Computed values

Crystal  Space group  Method  Remark  Result
amorphous tantalum germanium oxide (Ta0.95Ge0.05O2.475)  -  r2SCAN+rVV10  a learned potential made the glass  electronic dielectric constant εel 4.15; εs 18.2
I2Mg2Te  R-3m, #166  r2SCAN+rVV10  -  electric field gradient Vzz at I -4.10 ×10²¹ V/m²; asymmetry parameter of the electric field gradient at I 0.00; I quadrupolar coupling constant CQ (absolute value) 68.2 MHz; highest-frequency I NQR line 20.4 MHz